Calculated properties

strontium lanthanum indium oxide SrLaInO₄ (Pca2₁); r2SCAN; electron–LO-phonon coupling constant αe 1.96; electron-polaron binding energy Eb 119 meV; electron polaron mass 0.64 mₑ
CuCo4GaS8 (F-43m); r2SCAN; electron–LO-phonon coupling constant αe 0.063; electron-polaron binding energy Eb 2.2 meV; electron polaron mass 0.94 mₑ; hole Fröhlich parameter αh 0.157; E_bind of the hole polaron 5.5 meV
Ba2Ge5Si3O18 (P-6); r2SCAN; electron–LO-phonon coupling constant αe 2.75; electron-polaron binding energy Eb 152 meV; electron polaron mass 0.86 mₑ; averaged LO-phonon energy ELO 53 meV
barium zinc fluoride Ba₂ZnF₆ (I4/mmm); r2SCAN; electron–LO-phonon coupling constant αe 5.04; electron-polaron binding energy Eb 201 meV; electron polaron mass 2.3 mₑ; averaged LO-phonon energy ELO 37 meV